DFT results

compound	symmetry	theory	result
VAsO4	P21/c	r2SCAN meta-GGA	site-projected magnetic moment of V 1.44 Bohr magnetons
Co9MgY2	R3m	r2SCAN meta-GGA	site-projected magnetic moment of Mg -0.10 Bohr magnetons
RhNi15Fe4	P4/mmm	r2SCAN meta-GGA	site-projected magnetic moment of Rh 0.83 Bohr magnetons
AlPd6Fe	Cmmm	r2SCAN meta-GGA	site-projected magnetic moment of Fe 3.54 Bohr magnetons